First-principles data

Formula; Space group; Case; Method; Remark; Result
N₆Zr₅; C2/m; -; r²SCAN; -; "ε′(633 nm) 1.4; ε″(633 nm) 2.0"
GaO₃PS; P1; positive charge carriers (holes); r²SCAN + spin-orbit coupling; -; "maximum PF/τ at 300 K 10 ×10¹⁰ W/(m K² s); maximum PF/τ at 600 K 13 ×10¹⁰ W/(m K² s); maximum PF/τ at 900 K 11 ×10¹⁰ W/(m K² s)"
Ir₇Zn; Fm3̄m; neutral zinc vacancy (VZn), 32-site supercell, μ_Zn at the Zn-rich limit; GGA-PBEsol; -; formation energy E_f 2.09 eV
Al₂GeLa₆S₁₄; P3; -; r²SCAN; -; "elastic constant C11 110 GPa; elastic constant C12 39.5 GPa; elastic constant C13 44.5 GPa; elastic constant C33 78.3 GPa; elastic constant C44 33.7 GPa; elastic constant C14 2.1 GPa"
RbAuH2; I4/mcm; -; r²SCAN; -; E_f -0.31 eV atom⁻¹
C42H22N8O2; C2; -; r²SCAN + spin-orbit coupling; -; "valence-band spin splitting 0.00 meV; spin splitting of the conduction band 0.00 meV"
tetragonal CHN; I4mm; at 2 GPa; rVV10; -; mean atomic volume 10.8 Å3/atom
PaRbS₃; Pm3̄m; zirconium incorporated on the protactinium sublattice (ZrPa), in the growth limit that most favours this defect; r²SCAN+rVV10 with HSE06 band edges; further charges may be stable; "defect formation energy ΔHD,q (q = +1, EF = EV) 0.84 eV; defect formation energy ΔHD,q (q = -1, EF = EV) 1.21 eV"
BaO₈P₂Si; C2/m; -; HSE; -; E_f -2.79 eV atom⁻¹
Fm-3m LuS(100) on Fm-3m TbAs(100); -; -; r²SCAN+rVV10; -; "work of separation W_sep 0.92 J/m^2; closest atomic contact across the interface 2.80 Å; contact potential difference Φ(LuS) − Φ(TbAs) -1.49 eV"
γ′-Co₃Ta; -; -; the RPA on formation and cohesion (on r²SCAN's orbitals); -; cohesive energy E_coh from ACFDT-RPA 5.30 eV atom⁻¹
Ti4NbZn; C2/m; -; r²SCAN; -; "Ti 3d PDOS per atom integrated over occupied states 3.0; centre of gravity of the occupied Ti 3d states with respect to the Fermi energy -1.21 eV; Nb 4d PDOS per atom integrated over occupied states 4.7; centre of gravity of the occupied Nb 4d states with respect to the Fermi energy -1.60 eV; Zn 3d PDOS per atom integrated over occupied states 9.9; centre of gravity of the occupied Zn 3d states with respect to the Fermi energy -7.00 eV"